Computed values

| Formula | Symmetry | Method | Remark | Electron effective mass [electron masses] |
|---|---|---|---|---|
| In2 N2 Zr1 | R-3m, No. 166 | LDA | doubtful: the gap is so narrow that the bands may be inverted | 3.35 |